Calculated properties

| Formula | Space group | Case | Method | C11 [GPa] | C12 [GPa] | C13 [GPa] | C33 [GPa] | C44 [GPa] |
|---|---|---|---|---|---|---|---|---|
| Co2Mg3 | P-3m1 | on the lattice of Co2In3 | PET-OMat-S (machine-learned potential) | -104.9 | 238.7 | 24.02 | 83.92 | -12.55 |